{"compound": "Be2Cl8PuRb", "space_group": "R-3", "method": "r2SCAN+U", "volume of the unit cell (hexagonal axes) [Å³]": 937.1, "number of atoms in the cell": 36}
{"compound": "ZnSiN2", "space_group": "P-6m2", "method": "PBE+D3(BJ)", "volume of the unit cell [Å³]": 46.02, "number of atoms in the cell": 4}
{"compound": "Cs3NiO3", "space_group": "P21/c", "method": "r2SCAN+U", "volume of the unit cell (28 atoms) [Å³]": 656.3}
{"compound": "Mn5O8", "space_group": "C2/m", "method": "r2SCAN+U", "volume of the unit cell [Å³]": 273.3, "number of atoms in the cell": 26}
{"compound": "Ir8SiTa2", "space_group": "P4/mmm", "method": "DFT-r2SCAN", "volume of the unit cell [Å³]": 163.0, "number of atoms in the cell": 11}
{"compound": "Ag2PbSiS4", "space_group": "Aem2", "method": "DFT-PBEsol", "volume of the unit cell [Å³]": 723.1, "number of formula units Z": 4}
{"compound": "Sr2Eu(PO4)2", "space_group": "R-3m", "method": "DFT-r2SCAN", "volume of the unit cell (hexagonal axes) [Å³]": 499.2, "number of atoms in the cell": 39}
{"compound": "HfN4SiZr2", "space_group": "Pmm2", "method": "DFT-PBEsol", "volume of the unit cell [Å³]": 87.00, "number of formula units Z": 1, "volume per atom [Å³]": 10.87}
{"compound": "Ag6CsNa4P4Rb", "space_group": "P2/m", "method": "PET-OMat-S (machine-learned potential)", "volume of the unit cell [Å³]": 401.4, "number of formula units Z": 1}
{"compound": "CsHgKTe", "space_group": "P4222", "method": "MACE-MPA-0 (machine-learned potential)", "volume of the unit cell (Z = 4) [Å³]": 661.1}
{"compound": "CsIn2KO2", "space_group": "Cm", "method": "MACE-MPA-0 (machine-learned potential)", "volume of the unit cell (12 atoms) [Å³]": 331.2, "volume per atom [Å³]": 27.60}
{"compound": "La3PS2", "space_group": "C2/m", "method": "PET-MAD-S 1.6 (machine-learned potential)", "volume of the unit cell [Å³]": 627.1, "number of atoms in the cell": 24, "volume per atom [Å³]": 26.13}
{"compound": "Au2CuPd3Sn8", "space_group": "Pm", "method": "DFT-PBEsol", "volume of the unit cell [Å³]": 299.4, "number of atoms in the cell": 14}
{"compound": "KLiTlP", "space_group": "R3m", "method": "CAM-B3LYP", "volume of the unit cell (hexagonal axes) [Å³]": 320.6, "number of formula units Z": 3}
{"compound": "AgCd2AlS4", "space_group": "I-42m", "method": "r2SCAN+rVV10", "volume of the unit cell (Z = 2) [Å³]": 367.2, "volume per atom [Å³]": 22.95}
{"compound": "TlCuTa2S4", "space_group": "P3m1", "method": "r2SCAN+rVV10", "volume of the unit cell (8 atoms) [Å³]": 147.4}
{"compound": "Ta3W", "space_group": "Immm", "method": "PET-OMat-S (machine-learned potential)", "volume of the unit cell [Å³]": 141.5, "number of atoms in the cell": 8}
{"compound": "S6SeSn2Ta2Te", "space_group": "Cm", "method": "DFT-r2SCAN", "volume of the unit cell [Å³]": 619.5, "number of formula units Z": 2}
{"compound": "γ-VH2", "space_group": "Fm-3m", "method": "DFT-PBE", "volume of the unit cell (Z = 4) [Å³]": 74.65}
{"compound": "chalcopyrite AlCuSe2", "method": "DFT-PBE", "volume of the unit cell [Å³]": 355.8, "number of formula units Z": 4, "volume per atom [Å³]": 22.24}
{"compound": "Al3In4P6Sb", "space_group": "R3m", "method": "DFT-r2SCAN", "volume of the unit cell (hexagonal axes, Z = 3) [Å³]": 1033}
{"compound": "Br4ClCu5", "space_group": "I4/mmm", "method": "PBEsol+D3", "volume of the unit cell [Å³]": 353.5, "number of formula units Z": 2}
{"compound": "Li4Ni", "space_group": "I4/mmm", "method": "DFT-PBEsol", "volume of the unit cell (Z = 2) [Å³]": 151.3, "volume per atom [Å³]": 15.13}
{"compound": "AlB2Nb2", "space_group": "P4/mbm", "method": "DFT-r2SCAN", "volume of the unit cell [Å³]": 119.3, "number of atoms in the cell": 10}